Computed values

| formula | space group | functional | result |
|---|---|---|---|
| Sm<sub>2</sub>TlGe<sub>2</sub> | P4/mbm, tetragonal | DFT-r2SCAN | volume of the unit cell (10 atoms) 246.3 Å³ |
| Hf<sub>2</sub>Cr<sub>3</sub>CN<sub>4</sub> | R-3m, rhombohedral | DFT-PBEsol | volume of the unit cell (hexagonal axes, 30 atoms) 294.9 Å³; volume per atom 9.830 Å³ |
| MgVO3 | Cmcm | SOGGA | volume of the unit cell 276.4 Å³; number of atoms in the cell 20 |
| ZrTi<sub>3</sub>N<sub>4</sub> | Cmmm, orthorhombic | GFN1-xTB (tight binding) | volume of the unit cell 149.4 Å³; number of formula units Z 2 |
| LaNbO<sub>4</sub> | Cmc2<sub>1</sub>, orthorhombic | SevenNet-0 (machine-learned potential) | volume of the unit cell 340.9 Å³; number of atoms in the cell 24; volume per atom 14.21 Å³ |
| Cs2CuHgCl6 | I4/mmm | r2SCAN+U+rVV10 | volume of the unit cell 558.8 Å³; number of atoms in the cell 20 |
| Al<sub>3</sub>NPAs | P3m1, trigonal | DFT-PBEsol | volume of the unit cell 105.1 Å³; number of formula units Z 1; volume per atom 17.52 Å³ |
| Cd<sub>4</sub>ZnS<sub>3</sub>Se<sub>2</sub> | Cm, monoclinic | DFT-PBEsol | volume of the unit cell (20 atoms) 494.7 Å³ |